First-principles data

Ga2VO4 (Imma) by PBEsol+DMFT at 600 K → percentage of magnetic-ion-derived states at the poorer edge of the DMFT gap E_g, reported as 0 if E_g is zero or set by a wide band 1 %
Cr6GaAl (Pm-3) by r²SCAN → 3d-projected electron count per Cr site in the occupied bands 5.0, DOS-weighted average of E − E_F over occupied Cr 3d states -2.52 eV, 4s-projected electron count per Ga site in the occupied bands 1.2, DOS-weighted average of E − E_F over occupied Ga 4s states -7.59 eV, 4p-projected electron count per Ga site in the occupied bands 2.7, DOS-weighted average of E − E_F over occupied Ga 4p states -3.42 eV